Compound & Space group & Method & Result \\
\hline
monoclinic Ta$_{2}$NbAsC$_{2}$ & Pm & WC & volume of the conventional unit cell (6 atoms) 85.63 Å³; volume per atom 14.27 Å³ \\
BaHBr2 & Pm & PET-OMAD-S+D3(BJ) (machine-learned potential) & unit cell volume (8 atoms) 220.3 Å³; volume per atom 27.54 Å³ \\
tetragonal CuAgAl$_{2}$O$_{4}$ & I$\bar{4}$ & HISS & cell volume 188.5 Å³; number of atoms in the cell 16 \\
orthorhombic LiAlF$_{4}$ & Cmmm & GGA-PBEsol & unit cell volume 118.6 Å³; number of formula units Z 2; volume per atom 9.886 Å³ \\
PtZn7Ge8As12P4 & P1 & r²SCAN & volume of the unit cell (Z = 1) 698.9 Å³ \\
cubic Rb$_{2}$Pt & Fm$\bar{3}$m & DFT-LDA & volume of the unit cell 430.4 Å³; number of formula units Z 4 \\
K2ReH9 & P-62m & r²SCAN+rVV10 & cell volume V 419.0 Å³; number of atoms in the cell 36; volume per atom 11.64 Å³ \\
C15 Laves phase BaPd$_{2}$ & Fd$\bar{3}$m & GGA-PBE & unit cell volume 527.5 Å³; number of formula units Z 8 \\
triclinic TlNbI$_{2}$Br$_{4}$ & P1 & r²SCAN+rVV10 & cell volume V 289.6 Å³; number of atoms in the cell 8 \\
orthorhombic Na$_{2}$AgSb & Cmcm & DFT-LDA & unit cell volume (16 atoms) 384.2 Å³; volume per atom 24.01 Å³ \\
trigonal CoPd & P$\bar{3}$m1 & MEAM (force field) & volume of the unit cell 78.28 Å³; number of atoms in the cell 6 \\
monoclinic Ru$_{8}$ZnGa$_{23}$ & C2/m & r²SCAN & volume of the unit cell 1121 Å³; number of atoms in the cell 64; volume per atom 17.51 Å³ \\
1T-CrTe$_{2}$ & - & r²SCAN+rVV10 & unit-cell volume (Z = 1) 78.26 Å³ \\
monoclinic PdNi$_{3}$Sn$_{2}$Si$_{2}$ & Pm & WC & volume of the unit cell 122.4 Å³; number of formula units Z 1; volume per atom 15.30 Å³ \\
tetragonal CsRbNa$_{2}$S$_{2}$ & P4mm & r²SCAN & volume of the unit cell 174.8 Å³; number of formula units Z 1; volume per atom 29.14 Å³ \\
monoclinic HfZr$_{6}$Ti$_{5}$Fe$_{2}$Se$_{4}$ & Cm & r²SCAN & unit cell volume 639.3 Å³; number of atoms in the cell 36 \\